Computed values

At the PET-MAD-S 1.6 (machine-learned potential) level, Ba₂IrCuCd₄ [Amm2] (remark: without LO-TO splitting) shows a top zone-centre optical mode of 136 cm-1.
According to PBEsol, RbLiZnS₂ [I4̄m2] has a softest optical mode frequency at q = 0 (negative if unstable) of 69.25 cm-1.
At the HSE06 level, V_O in C₉H₈O₄S [P1̄] (2i position, fractional coordinates 0.24, 0.61, 0.89) shows a (0/−) thermodynamic transition level above the valence band edge of 3.23 eV and a (0/−) thermodynamic transition level below the conduction band edge of 0.11 eV.
At the r²SCAN level, Hf₆PtBi₂ [P6̄2m] shows a ρλ figure of merit along the worst transport axis of 90.1 ×10⁻¹⁶ Ω m².